Task: estimate the DD-r2SCANH result for Zn substituting for Nb in ilmenite-type LiNbO3 (R-3) (25% Zn).
Answer: calculated HOMO-LUMO energy gap ΔE<sub>HL</sub> 3.171 eV, net magnetic moment of the simulation cell (spin only) 3 Bohr magnetons and maximum site-projected spin moment 0.930 Bohr magnetons

Task: estimate the HSE06 result for a substitutional Mg impurity at the Na site (MgNa) (site 1 of 2) in sodium tetraselenide (I-42d, tetragonal) (sublattice concentration 1/16).
Answer: calculated HOMO-LUMO energy gap ΔE<sub>HL</sub> 0.000 eV

Q: What does HISS give for a neutral Sc vacancy (site 2 of 2) in YSc4InN6 (P-3m1) (36-atom cell)?
A: The calculated HOMO-LUMO energy gap ΔE<sub>HL</sub> is 0.000 eV, the net magnetic moment of the simulation cell (spin only) is 3 Bohr magnetons and the maximum site-projected spin moment is 0.552 Bohr magnetons.

Task: estimate the WC result for a substitutional Hf impurity at the Cd site (HfCd) in B1 cadmium selenide (6.25% Hf-doped).
Answer: calculated HOMO-LUMO energy gap ΔE<sub>HL</sub> 0.000 eV

Task: estimate the PBEsol result for Ni substituting for Pd in L12 Pd3Sn (Pm-3m) (8.33% Ni).
Answer: calculated HOMO-LUMO energy gap ΔE<sub>HL</sub> 0.000 eV

Task: estimate the rVV10 result for GeInTe<sub>3</sub> (P-31m, trigonal).
Answer: calculated HOMO-LUMO energy gap ΔE<sub>HL</sub> 0.033 eV

Q: What does HSE03 give for a substitutional P impurity at the O site (PO) (next to 4 Zn) in MgO<sub>8</sub>Zn<sub>7</sub> (I-42m, tetragonal) (sublattice concentration 1/16)?
A: The calculated HOMO-LUMO energy gap ΔE<sub>HL</sub> is 0.000 eV.

Task: estimate the HSEsol result for CrFO<sub>4</sub>P (C2/c, monoclinic).
Answer: calculated HOMO-LUMO energy gap ΔE<sub>HL</sub> 1.351 eV and maximum site-projected spin moment 1.828 Bohr magnetons

Task: estimate the r2SCAN+D3(BJ)-ATM result for As<sub>5</sub>B<sub>3</sub>Ga<sub>3</sub>N (P2, monoclinic).
Answer: calculated HOMO-LUMO energy gap ΔE<sub>HL</sub> 0.156 eV